- BiMg$_9$In$_{15}$Sn$_7$N$_{32}$ (space group Cm): derived from HSE06 and from an estimate of the branch point (r2SCAN) shifted branch point energy E$_{BP}$ above the conduction band edge 0.47 eV